| Formula | Space group | System | Theory | Remark | Result |
|---|---|---|---|---|---|
| MgY$_2$La$_2$ | C2/m, No. 12 | - | r2SCAN meta-GGA | - | zz component of the La electric-field-gradient tensor in its principal axis system 9.49 ×10²¹ V/m²; asymmetry parameter of the electric field gradient at La 0.19; modulus of the lanthanum nuclear quadrupole coupling e²Qq/h 47.3 MHz; highest pure quadrupole resonance frequency of lanthanum 10.1 MHz; zz component of the Y electric-field-gradient tensor in its principal axis system -4.43 ×10²¹ V/m²; asymmetry parameter of the electric field gradient at Y 0.20 |
| Pd$_2$BaSe$_4$(2 0 1) surface | P2$_1$/m, No. 11 | Se (out of BaPdSe) termination above 3 Se, BaPd (out of BaPdSe) and 2 Pd, from the bulk band edges | HSE06 hybrid DFT | - | surface EA 4.2 eV |
| W2SiS6 | P-3m1 | - | optB86b-vdW | - | atomic volume 18 Å³ per atom |
| Sc$_3$SeS | P2/m, No. 10 | on the lattice of In3SeS | r²SCAN+SOC | - | density of electronic states g(E) within roughly 0.2 eV on either side of the Fermi level 0.803 states/eV per atom |
| HgAs$_2$ | P4$_3$2$_1$2, No. 96 | temperature: 600, bands: hse06, carriers: electrons, doping: 19 | strained cells' stresses (r²SCAN) | - | longitudinal modulus M passed to AMSET 42 GPa |
| a-Zn$_{0.8}$Al$_{0.2}$O$_{1.1}$/GaSb interface | - | - | r2SCAN meta-GGA | a learned potential made the glass; this method failed its lab check | density of the dielectric 4.559 g/cm³; high-frequency dielectric constant of the insulator 3.520 |
| CuCaP | P$\bar{6}$m2, No. 187 | - | r2SCAN meta-GGA | - | L* (CIELAB colour) 70; colour parameter a* -2; CIELAB b* -5; CIE 1976 a,b chroma 5 |
| Al$_3$TaTi$_2$ | Cmmm, No. 65 | - | HSE06 hybrid DFT | doubtful: it includes the strain energy of another functional's geometry | formation energy from the elements -0.4 eV per atom |
| La$_5$SiTe$_4$ | I4/m, No. 87 | - | r²SCAN+rVV10 | - | average partial charge on lanthanum by Bader partitioning 1.52 e; average partial charge on silicon by Bader partitioning -1.99 e; average partial charge on tellurium by Bader partitioning -1.41 e |
| CdCu$_2$I$_4$ | P$\bar{4}$2m, No. 111 | - | r²SCAN+rVV10 | - | CBM effective mass 0.26 mₑ |
| interface between In (101) and diamond-type C (110) | - | - | r²SCAN+rVV10 with HSE06 band edges | - | n-type Schottky barrier height 4.00 eV |
| Mn$_3$C | Pnma, No. 62 | - | PBEsol+DMFT at 600 K with a fixed double counting | - | spectral weight on magnetic ions normalised to the total at the poorer edge of the DMFT energy gap, assigned 0 if there is no gap or a broad band sets it 0.00 % |
| CuMgAs(11$\bar{2}$0) surface | P3m1, No. 156 | 6.2 Å film | DFT-LDA | - | surface EA 4.8 eV |
| Ga$_5$Zn | P4/mmm, No. 123 | - | r2SCAN meta-GGA | - | avg. Bader vol. (Zn) 15.1 Å^3; avg. Bader vol. (Ga) 17.6 Å^3 |
| UY$_3$K$_4$S$_8$ | R$\bar{3}$m, No. 166 | - | r²SCAN+rVV10 | - | convex hull distance ΔE$_{hull}$ 6 meV atom⁻¹; cohesive energy 5.05 eV per atom; theoretical density 3.67 g/cm³; ΔE$_f$ with SOC -2.085 eV per atom |
| RhV$_2$Si$_2$ | P4/mbm, No. 127 | - | DFT (PBEsol) | - | room-temperature resistivity 68 micro-ohm cm |